Ni3Cr2Te4 in P42/m by r²SCAN -> magnetic moment per formula unit 0.00 μB
gadolinium thallium sulfide GdTlS2 in No. 166 by ωB97X (remark: other calculations of this phase find no net moment) -> net moment 7.0 μB/formula unit
ruthenium silicide RuSi in No. 216 by r2SCAN+rVV10 -> total magnetic moment 0.00 μB per formula unit
WS7F48 in No. 229 by rev-vdW-DF2 -> net magnetic moment 0.00 μB/formula unit
MnPu2N2Te2 in C2/m by r²SCAN -> total spin moment 13.00 μB/formula unit
molybdenum iron boride MoFeB2 in No. 26 by GGA-PBEsol (remark: another spin order may be lower) -> net magnetic moment 1.45 μB per formula unit
cobalt vanadium oxide Co3V2O8 in No. 12 by r2SCAN+U -> magnetic moment 3.00 μB/formula unit
MgFe2Cr3O8 in R-3m by PBE+U -> magnetic moment per formula unit 0.00 μB